r²SCAN predicts that RuScCaO6 (P-31c) has an elastic tensor component C11 of 217 GPa, an elastic tensor component C12 of 109 GPa, an elastic tensor component C13 of 66.4 GPa, an elastic tensor component C33 of 97.5 GPa, an elastic tensor component C44 of 48.4 GPa and an elastic tensor component C15 of 13.7 GPa.

r²SCAN predicts that In5La (Immm) has an elastic tensor component C11 of 77.1 GPa, an elastic tensor component C12 of 43.7 GPa, an elastic tensor component C13 of 44.8 GPa, an elastic tensor component C22 of 77.5 GPa, an elastic tensor component C23 of 31.1 GPa and an elastic tensor component C33 of 70.5 GPa.

r²SCAN predicts that GaTiMg2 (P4/mmm) has an elastic tensor component C11 of 116 GPa, an elastic tensor component C12 of 51.9 GPa, an elastic tensor component C13 of 41.9 GPa, an elastic tensor component C33 of 132 GPa, an elastic tensor component C44 of 65.0 GPa and an elastic tensor component C66 of 64.0 GPa.

r²SCAN predicts that ScZr2Al (P4/mmm) has an elastic tensor component C11 of 137 GPa, an elastic tensor component C12 of 71.4 GPa, an elastic tensor component C13 of 63.3 GPa, an elastic tensor component C33 of 132 GPa, an elastic tensor component C44 of 65.1 GPa and an elastic tensor component C66 of 48.9 GPa.

r²SCAN predicts that NaBS2O8 (P2/c) has an elastic tensor component C11 of 34.3 GPa, an elastic tensor component C12 of 22.8 GPa, an elastic tensor component C13 of 27.5 GPa, an elastic tensor component C22 of 50.1 GPa, an elastic tensor component C23 of 13.1 GPa and an elastic tensor component C33 of 111 GPa.

r2SCAN+rVV10 predicts that C4H4F3LiO6S (P2_1/c) has an elastic tensor component C11 of 25.4 GPa, an elastic tensor component C12 of 10.7 GPa, an elastic tensor component C13 of 9.8 GPa, an elastic tensor component C22 of 33.0 GPa, an elastic tensor component C23 of 4.0 GPa and an elastic tensor component C33 of 20.6 GPa.

r2SCAN+rVV10 predicts that C14H12CdN4OS2 (C2/c) has an elastic tensor component C46 of 1.1 GPa.

r2SCAN+rVV10 gives C2H8CaO6P2 (C2/c) an elastic tensor component C46 of -0.2 GPa.

r²SCAN gives CrB-type VB an elastic tensor component C44 of 227 GPa, an elastic tensor component C55 of 298 GPa and an elastic tensor component C66 of 224 GPa.

r²SCAN gives Ag2PdRuF8 (P-1) an elastic tensor component C44 of 12.1 GPa, an elastic tensor component C55 of 10.3 GPa, an elastic tensor component C66 of 24.4 GPa, an elastic tensor component C14 of 0.6 GPa, an elastic tensor component C15 of -2.4 GPa and an elastic tensor component C16 of -3.0 GPa.

r2SCAN+rVV10 predicts that LaCrC (P4/nmm) (remark: elastically unstable) has an elastic tensor component C11 of 154 GPa, an elastic tensor component C12 of 82.1 GPa, an elastic tensor component C13 of 27.7 GPa, an elastic tensor component C33 of 114 GPa, an elastic tensor component C44 of -12.4 GPa and an elastic tensor component C66 of 73.7 GPa.

r²SCAN predicts that V4SiC2 (Cmcm) has an elastic tensor component C11 of 395 GPa, an elastic tensor component C12 of 178 GPa, an elastic tensor component C13 of 164 GPa, an elastic tensor component C22 of 325 GPa, an elastic tensor component C23 of 199 GPa and an elastic tensor component C33 of 380 GPa.

r²SCAN gives AgGaO5Se (C2/c) an elastic tensor component C11 of 105 GPa, an elastic tensor component C12 of 58.3 GPa, an elastic tensor component C13 of 54.9 GPa, an elastic tensor component C22 of 172 GPa, an elastic tensor component C23 of 78.9 GPa and an elastic tensor component C33 of 204 GPa.

r²SCAN predicts that CuPt2Fe (I4/mmm) has an elastic tensor component C11 of 299 GPa, an elastic tensor component C12 of 175 GPa, an elastic tensor component C13 of 192 GPa, an elastic tensor component C33 of 269 GPa, an elastic tensor component C44 of 114 GPa and an elastic tensor component C66 of 129 GPa.

r²SCAN predicts that LaS2H2Br (P2_1/m) has an elastic tensor component C44 of 23.2 GPa, an elastic tensor component C55 of 12.9 GPa, an elastic tensor component C66 of 22.0 GPa, an elastic tensor component C15 of 0.1 GPa, an elastic tensor component C25 of 1.8 GPa and an elastic tensor component C35 of -1.1 GPa.

r2SCAN+rVV10 predicts that BaAl4Se7 (Pc) has an elastic tensor component C46 of 0.0 GPa.